DFT results

| formula | symmetry | method | remark | result |
|---|---|---|---|---|
| ScNiPt6 | P4/mmm | r2SCAN meta-GGA | - | magnetic moment per formula unit 0.00 μB |
| NaAsTe₂ | Pc | r2SCAN+rVV10 | - | total magnetic moment 0.00 μB per formula unit |
| Re₂Nb₃TiB₄ | Cmcm | r2SCAN meta-GGA | - | magnetic moment 0.00 μB per formula unit |
| Pt₂SrBaAs₂ | P3̄m1 | r2SCAN meta-GGA | - | total magnetic moment 0.00 μB per formula unit |
| Hf₄NH₅ | R3̄m | r2SCAN meta-GGA | - | net magnetic moment 0.00 μB/formula unit |
| Ti₃Ta₂C₂N₃ | P3m1 | AM05 | - | total spin moment per formula unit 0.00 μB |
| Ge₃Si₁₃ | P1 | r2SCAN meta-GGA | - | net moment per formula unit 0.00 μB |
| Cu₂Ag₂EuBaGe₄ | C222 | r2SCAN meta-GGA | another spin order may be lower | M_tot per f.u. 6.79 Bohr magnetons |
| Al₈In₇Zn₈YO₃₂ | C2/m | r2SCANh | - | magnetic moment 0.00 μB/formula unit |
| Sr2PN3 | Cmcm | r2SCAN meta-GGA | - | magnetic moment 0.00 μB per formula unit |
| Ag3Ni3TeO8 | C2/m | r2SCAN meta-GGA | the magnetic order is undecided | total spin moment per formula unit 0.00 μB |
| Pr₃AsSe₂ | Immm | r2SCAN meta-GGA | 4f moments left out | total spin moment per formula unit 0.00 μB |
| CoScLi₂F₇ | Imma | r2SCAN meta-GGA | - | magnetic moment 0.00 μB per formula unit |
| Nb4WSi3 | I4/mcm | DFT (PBE) | - | magnetic moment per formula unit 0.00 μB |
| Cu₂Na₃H₆ | I4/mmm | r2SCAN meta-GGA | - | total magnetic moment 0.00 μB per formula unit |
| TiRb₂Cl₄ | I4/mmm | r2SCAN+U+rVV10 | - | total magnetic moment per formula unit 0.00 μB |
| MnMg3Se4 | P-42m | AM05+U+SOC | - | total spin moment per formula unit 0.00 μB |
| MnBe₂O₄ | Cmmm | r2SCAN+U | - | magnetic moment 0.00 μB per formula unit |
| Pb₂In₈Pt | P4/mmm | r2SCAN meta-GGA | - | magnetic moment 0.00 μB/formula unit |
| La5Lu3Hf8O28 | R32 | r2SCANh | - | total magnetic moment per formula unit 0.00 μB |
| CaV7O12 | Im-3 | DFT (PBEsol) | another spin order may be lower | magnetic moment 13.0 μB/formula unit |
| Mn₂Ca₂AsCl₅ | P3̄m1 | r2SCAN+U+rVV10 | - | net moment per formula unit 0.00 μB |
| LaMnGa | P4/nmm | PBEsol+SOC | not the ground state | total spin moment 2.46 μB per formula unit |
| CoIrMn₂ | C2/m | r2SCAN meta-GGA | not the ground state | net moment per formula unit 7.05 μB |
| Ac3AlO6 | Cmc21 | HSE06 hybrid DFT | - | magnetic moment 0.00 μB per formula unit |
| MoZr₇N₈ | Fm3̄m | r2SCAN meta-GGA | - | total spin moment 0.00 μB per formula unit |
| FeB-type MnB | - | BLYP | - | total spin moment 1.9 μB/formula unit |
| SnZr₂O₅ | P2₁/c | r2SCAN meta-GGA | - | magnetic moment 0.00 μB per formula unit |
| Ce₂AtBr₅ | Pm | r2SCAN+U | - | total magnetic moment 2.0 μB per formula unit |
| Pb4Ir3WO14 | R-3m | r2SCAN meta-GGA | - | total spin moment per formula unit 1.46 μB |
| PuAcN₂Br | P2₁/m | r2SCAN meta-GGA | - | net moment 0.00 μB/formula unit |
| Fe₃Na₅F₁₄ | P2₁/c | r2SCAN+U | - | magnetic moment 5.00 μB/formula unit |